Simulation summary

HSE06+SOC predicts that conduction electrons in orthorhombic lead zirconate has a thermoelectric power at 900 K and a carrier density of 1e+18 cm⁻³ of -557 μV/K, a thermoelectric power at 900 K and a carrier density of 1e+19 cm⁻³ of -362 μV/K, a thermoelectric power at 900 K and a carrier density of 1e+20 cm⁻³ of -188 μV/K and a thermoelectric power at 900 K and a carrier density of 1e+21 cm⁻³ of -67 μV/K.
r2SCAN+SOC predicts that electrons in hexagonal WSi2 (P6222) (remark: The undoped crystal's own electrons and holes change the coefficient by 10 μV/K or more up to 10¹⁹ per cm³ at 300 K, up to 10²⁰ at 600 K and up to 10²⁰ at 900 K, and the second set's often at heavier doping and lower temperature too. Those values, of which some even have their sign reversed, hang on the gap, and on giving electrons and holes the same relaxation time. HSE06 gives these bands a gap of 0.41 eV) has a thermoelectric power at 900 K and a carrier density of 1e+18 cm⁻³ of 5 μV/K, a thermoelectric power at 900 K and a carrier density of 1e+19 cm⁻³ of -8 μV/K, a thermoelectric power at 900 K and a carrier density of 1e+20 cm⁻³ of -118 μV/K and a thermoelectric power at 900 K and a carrier density of 1e+21 cm⁻³ of -150 μV/K.
HSE06+SOC gives conduction electrons in In2SeS (No. 156) a thermoelectric power at 900 K and a carrier density of 1e+18 cm⁻³ of -491 μV/K, a thermoelectric power at 900 K and a carrier density of 1e+19 cm⁻³ of -305 μV/K and a thermoelectric power at 900 K and a carrier density of 1e+20 cm⁻³ of -175 μV/K.
r2SCAN+SOC gives p-type carriers in C7H7CaNO6 (No. 15) (remark: The holes are so heavy that they may hop rather than move in bands, which the calculation assumes) a thermoelectric power at 900 K and a carrier density of 1e+18 cm⁻³ of 842 μV/K, a thermoelectric power at 900 K and a carrier density of 1e+19 cm⁻³ of 644 μV/K, a thermoelectric power at 900 K and a carrier density of 1e+20 cm⁻³ of 446 μV/K and a thermoelectric power at 900 K and a carrier density of 1e+21 cm⁻³ of 248 μV/K.